formula & symmetry & functional & remark & result \\
\hline
In$_{2}$AlGaS$_{4}$ & No. 5 & r²SCAN & - & unit cell volume 394.7 Å³; number of formula units Z 2; volume per atom 24.67 Å³ \\
Ti$_{2}$Pt$_{2}$Au$_{2}$InAl & No. 115 & vdW-DF2 & - & cell volume 148.0 Å³; number of atoms in the cell 8; volume per atom 18.50 Å³ \\
K$_{2}$CrCl$_{4}$ & No. 139 & r²SCAN & - & volume of the conventional unit cell (Z = 2) 379.0 Å³; volume per atom 27.07 Å³ \\
CaRhPdP$_{2}$ & No. 119 & r²SCAN & - & conventional cell volume 160.2 Å³; number of formula units Z 2; volume per atom 16.02 Å³ \\
KTlCu$_{4}$Nb$_{2}$S$_{8}$ & No. 6 & r²SCAN & - & cell volume (Z = 1) 376.3 Å³; volume per atom 23.52 Å³ \\
K2Hg2I & P63/mmc & r2SCAN+rVV10 & - & unit cell volume 369.1 Å³; number of atoms in the cell 10 \\
CsI2Br & Pnma & SevenNet-l3i5 (machine-learned potential) & - & unit cell volume 781.7 Å³; number of formula units Z 4 \\
K$_{4}$MnF$_{6}$ & No. 167 & r2SCAN+U & - & cell volume (hexagonal axes, 66 atoms) 1121 Å³ \\
InGa$_{4}$AlNP$_{5}$ & No. 8 & PET-OMat-S (machine-learned potential) & - & volume of the unit cell 479.0 Å³; number of atoms in the cell 24 \\
Co$_{2}$ClF$_{5}$ & No. 5 & r²SCAN & - & volume of the unit cell (Z = 2) 217.8 Å³ \\
NiTi$_{2}$ & No. 225 & MACE-MPA-0 (machine-learned potential) & - & cell volume (12 atoms) 194.7 Å³; volume per atom 16.22 Å³ \\
inverse spinel CuFe$_{2}$O$_{4}$ & No. 74 & r²SCAN & - & unit-cell volume 292.9 Å³; number of formula units Z 4 \\
8H-ZnS & P63mc & GGA-PBEsol & - & cell volume V 307.8 Å³; number of atoms in the cell 16 \\
Li$_{2}$RaSiS$_{4}$ & No. 121 & PBEsol+SOC & - & unit-cell volume (16 atoms) 354.5 Å³ \\
HfPd5 & Cmmm & SCAN+rVV10 & - & unit cell volume (Z = 2) 182.6 Å³; volume per atom 15.21 Å³ \\
ErZrBi & No. 129 & PET-OMat-S (machine-learned potential) & - & cell volume V (Z = 2) 159.2 Å³; volume per atom 26.54 Å³ \\
ordered YIn$_{0.5}$Ga$_{2.5}$ & No. 139 & MACE-MPA-0 (machine-learned potential) & - & unit cell volume 330.3 Å³; number of atoms in the cell 16; volume per atom 20.64 Å³ \\
Sr3Zn2Sn4 & C2/m & r²SCAN & - & conventional cell volume 511.1 Å³; number of atoms in the cell 18 \\
CsNaLiTaS$_{4}$ & No. 82 & GGA-PBEsol & - & conventional cell volume (Z = 2) 430.0 Å³ \\
CeAgO & No. 129 & GGA-PBEsol & - & cell volume (6 atoms) 112.6 Å³ \\
La$_{3}$Cu$_{2}$Ge$_{4}$ & No. 12 & MACE-MPA-0 (machine-learned potential) & - & cell volume V (18 atoms) 410.8 Å³; volume per atom 22.82 Å³ \\
Th$_{3}$PaAl$_{8}$ & No. 191 & r²SCAN & - & conventional cell volume (12 atoms) 277.0 Å³ \\
Ba2ThCu2S5 & C2/m & HSE & - & unit cell volume 483.0 Å³; number of formula units Z 2 \\
PbCu$_{2}$O$_{2}$ & No. 141 & GGA-PBEsol & - & unit cell volume (Z = 4) 293.9 Å³ \\
Th$_{3}$Pt$_{4}$ & No. 148 & r²SCAN & - & volume of the unit cell (hexagonal axes) 954.7 Å³; number of formula units Z 6; volume per atom 22.73 Å³ \\
Tb$_{3}$Mn$_{3}$Ga$_{2}$Si & No. 189 & r²SCAN & - & volume of the unit cell 181.9 Å³; number of atoms in the cell 9; volume per atom 20.21 Å³ \\
rock-salt CsF & Fm-3m & r2SCAN+D4 & - & unit cell volume 215.6 Å³; number of atoms in the cell 8 \\
K$_{3}$ZnFe$_{2}$F$_{9}$ & No. 5 & r2SCAN+U & - & conventional cell volume (30 atoms) 412.5 Å³ \\
NaAlSi & F-43m & PBEsol+D3(BJ) & - & cell volume V 234.5 Å³; number of formula units Z 4; volume per atom 19.54 Å³ \\
MnS6F2 & C2/m & r2SCAN+rVV10 & not the ground state & unit cell volume (Z = 2) 332.9 Å³; volume per atom 18.49 Å³ \\
Nb$_{2}$O$_{5}$ & No. 10 & SevenNet-0 (machine-learned potential) & - & volume of the conventional unit cell (7 atoms) 101.1 Å³ \\
NbTa$_{3}$ & No. 123 & DFT-LDA & - & unit cell volume 68.73 Å³; number of formula units Z 1 \\